Simulation summary

r2SCAN with HSE06 band edges run on AgSnO(PO4) in C2/c, no. 15, Cr substitutional on Sn, μ_i fixed by the host's decomposition phases (remark: further charges may be stable) finished: formation energy with Fermi level at valence band top (charge 0) = 0.45 eV, formation energy with Fermi level at valence band top (charge -1) = 1.99 eV
r2SCAN with HSE06 band edges run on keutschite (AgCu2AsS4), Cu monovacancy, Δμ at the growth limit of lowest defect ΔH_f finished: formation energy with Fermi level at valence band top (charge 0) = 0.56 eV, formation energy with Fermi level at valence band top (charge -1) = 0.60 eV
r2SCAN with HSE06 band edges run on wolframite-type InVO4, In monovacancy, Δμ at the growth limit of lowest defect ΔH_f finished: formation energy with Fermi level at valence band top (charge -3) = 8.55 eV
r2SCAN with HSE06 band edges run on pyrochlore Lu2Sn2O7, Lu-on-Sn antisite defect, Δμ at the growth limit of lowest defect ΔH_f (remark: further charges may be stable) finished: formation energy with Fermi level at valence band top (charge +1) = 2.31 eV, formation energy with Fermi level at valence band top (charge -1) = 3.37 eV
r2SCAN+rVV10 with HSE06 band edges run on AgScP2S6 in P-31c, no. 163, N substitutional on S, Δμ at the growth limit of lowest defect ΔH_f (remark: further charges may be stable) finished: formation energy with Fermi level at valence band top (charge 0) = 2.12 eV, formation energy with Fermi level at valence band top (charge -1) = 2.98 eV
r2SCAN with HSE06 band edges run on NaErS2 in R-3m, no. 166, Cl substitutional on S, Δμ at the growth limit of lowest defect ΔH_f (remark: further charges may be stable) finished: formation energy with Fermi level at valence band top (charge +1) = -2.25 eV, formation energy with Fermi level at valence band top (charge 0) = 0.95 eV
r2SCAN with HSE06 band edges run on Ga4SnS7 in Pc, Sn vacancy, in the growth that favours it most (remark: further charges may be stable) finished: formation energy with Fermi level at valence band top (charge +2) = 1.12 eV, formation energy with Fermi level at valence band top (charge 0) = 2.25 eV, formation energy with Fermi level at valence band top (charge -1) = 2.69 eV, formation energy with Fermi level at valence band top (charge -2) = 3.94 eV
r2SCAN with HSE06 band edges run on ZnInPS in R3m, no. 160, Zn monovacancy, Δμ at the growth limit of lowest defect ΔH_f (remark: further charges may be stable) finished: formation energy with Fermi level at valence band top (charge +2) = 2.71 eV, formation energy with Fermi level at valence band top (charge -1) = 2.15 eV, formation energy with Fermi level at valence band top (charge -2) = 2.88 eV
r2SCAN with HSE06 band edges run on benitoite-type BaSnSi3O9, F substitutional on O, 12l Wyckoff site, x = 0.09, y = 0.41, z = 0.11, chemical potential limit most favouring the defect finished: formation energy with Fermi level at valence band top (charge +1) = -2.12 eV, formation energy with Fermi level at valence band top (charge 0) = 2.69 eV, formation energy with Fermi level at valence band top (charge -1) = 7.00 eV
r2SCAN with HSE06 band edges run on stannite Cu2CdGeSe4, Cd monovacancy, Δμ at the growth limit of lowest defect ΔH_f (remark: further charges may be stable) finished: formation energy with Fermi level at valence band top (charge 0) = 1.72 eV, formation energy with Fermi level at valence band top (charge -1) = 1.77 eV, formation energy with Fermi level at valence band top (charge -2) = 1.97 eV
r2SCAN with HSE06 band edges run on Ca2GeO4 in Pnma, no. 62, La substitutional on Ca, 4c site (0.22, 0.25, 0.49), most favorable growth conditions for this defect finished: formation energy with Fermi level at valence band top (charge +1) = -3.39 eV, formation energy with Fermi level at valence band top (charge -1) = 6.45 eV
r2SCAN with HSE06 band edges run on alpha-Li5AlO4, Li-on-Al antisite defect, Δμ at the growth limit of lowest defect ΔH_f (remark: further charges may be stable) finished: formation energy with Fermi level at valence band top (charge -1) = 4.10 eV, formation energy with Fermi level at valence band top (charge -2) = 7.51 eV
r2SCAN with HSE06 band edges run on Lu3B5O12 in Pmna, no. 53, Pr substitutional on Lu, 4e position (0.13, 0, 0), grown under conditions most conducive to this defect (remark: further charges may be stable) finished: formation energy with Fermi level at valence band top (charge 0) = 0.81 eV